Calculated properties

Calculations on ordered HfSe1.5S0.5 (space group P-3m1, trigonal) with r2SCAN+D3(BJ) yield a conduction-band effective mass of 0.48 mₑ.
Calculations on Ca2 O6 Pt1 Rh1 (space group C2/m, monoclinic) with r²SCAN yield a conduction-band effective mass of 14.00 mₑ.
Calculations on Br10 Ni1 Y6 (space group P-1, triclinic) with r2SCAN+rVV10 yield a conduction-band effective mass of 0.80 mₑ.
With r2SCAN+rVV10, we obtain for Ag1 La1 Te2 (space group P2/m, monoclinic) a conduction-band effective mass of 0.44 mₑ.
With GGA-PBEsol, we obtain for K1 Rb1 S1 (space group P4/nmm, tetragonal) a conduction-band effective mass of 0.31 mₑ.
Calculations on Hf3 S3 Se2 Te1 (space group R3, rhombohedral) with SCAN+rVV10 yield a conduction-band effective mass of 0.54 mₑ.
With HSE, we obtain for Cl4 In2 K1 Tl1 (space group P2/m, monoclinic) (remark: doubtful) a conduction-band effective mass of 0.36 mₑ.
With r²SCAN, we obtain for ordered Zr0.5Ti0.5PtSn (space group Pm, monoclinic) a conduction-band effective mass of 1.20 mₑ.
With rMS-RPBEl, we obtain for Al1 F6 Rb3 (space group I4/m, tetragonal) a conduction-band effective mass of 0.51 mₑ.
With r2SCAN+rVV10, we obtain for Cl5 F1 Os1 Rb2 (space group I4mm, tetragonal) a conduction-band effective mass of 31.00 mₑ.
With HSE, we obtain for bismuth selenide (space group P31c, trigonal) (-1% (10-10) biaxial strain) a conduction-band effective mass of 0.23 mₑ. In experiments on unstrained Bi2Se3 (R-3m), the electron mass is 0.155 m_e.
Calculations on AlGeO3 (space group P-31m) with GGA-PBEsol yield a conduction-band effective mass of 0.40 mₑ.
With r2SCAN+rVV10, we obtain for C8H17NO8 (space group P-1, triclinic) a conduction-band effective mass of 9.10 mₑ.
With r2SCAN+rVV10, we obtain for Cs1 Ni1 P1 S4 (space group I4/mcm, tetragonal) a conduction-band effective mass of 1.20 mₑ.
Calculations on Ca2 Ge1 I6 (space group P-31m, trigonal) with r2SCAN+rVV10 yield a conduction-band effective mass of 0.98 mₑ.
With LDA, we obtain for ordered Ba0.5Sr0.5Te (space group R3m, rhombohedral) a conduction-band effective mass of 0.50 mₑ.
Calculations on WMoTeSe3 (space group P3m1) with r2SCAN+rVV10 yield a conduction-band effective mass of 0.77 mₑ.
With rSCAN, we obtain for Al1 O3 Sb1 (space group R3m, rhombohedral) a conduction-band effective mass of 0.41 mₑ.
With r²SCAN, we obtain for Au1 In1 Mg2 S4 (space group I-42m, tetragonal) a conduction-band effective mass of 0.22 mₑ.
Calculations on ordered Hg0.5Cd0.5S (space group R3m, rhombohedral) with r2SCAN+rVV10 yield a conduction-band effective mass of 0.08 mₑ.
Calculations on Cs2PbTeSe (space group P21/m) with r2SCAN+rVV10 yield a conduction-band effective mass of 0.46 mₑ.
Calculations on Na3LiCrSbO6 (space group C2) with r2SCAN+U yield a conduction-band effective mass of 0.55 mₑ.
Calculations on wurtzite-stannite MgCu2SiS4 (ε_biax = +1.5% in the (100) plane, all other strains zero) with GGA-PBEsol yield a conduction-band effective mass of 0.22 mₑ.
With r2SCAN+U, we obtain for Ba2 Cr1 F6 (space group Cmce, orthorhombic) a conduction-band effective mass of 8.10 mₑ.